Crystal & Space group & Functional & Result \\
\hline
Tutton salt Tl2Cu(SO4)2·6H2O & - & DFT (r2SCAN) & energy above hull 0.0 meV/atom; cohesive energy 3.81 eV/atom; density 3.79 g/cm³; formation energy with spin-orbit coupling -1.158 eV/atom \\
GdVF6 & Fm-3m & r²SCAN+U & energy above hull 71 meV/atom; density 3.72 g/cm³ \\